Compound & Space group & System & Theory & Remark & Magnetic moment [μ_B/atom] \\
\hline
inverse Heusler Co2NiGa & - & - & PBEsol+SOC & - & 0.76 \\
CeBiTe & P4/nmm & -3% biaxial strain in the (100) plane & r2SCAN & doubtful: the cells may be in different spin or electronic states, so their differences needn't come from the stated change & 0.27 \\
Ba20Ga5Ir7O44 & Pm & - & r2SCAN & - & 0.00 \\
zincblende InSb & F-43m & - & HSE06 & - & 0.00 \\
Na2CoSi4O10 & P-1 & - & r2SCAN+U & - & 0.18 \\
LaY2Co9 & R-3m & - & r2SCAN & - & 1.01 \\
FeAuZn6 & P4/mmm & - & r2SCAN & - & 0.00 \\
C5H13Cl3N2Mn & P21 & - & optB88-vdW & - & 0.21 \\
Heusler Ni2VSn & Fm-3m & - & optB88-vdW & in its own antiferromagnetic order & 0.00 \\
Pt5Ni & Cmmm & - & PBEsol & - & 0.23 \\
Ba8InSn2 & C2/m & - & r2SCAN & - & 0.00 \\
CaSn3 & Pm-3m & - & r2SCAN & - & 0.00 \\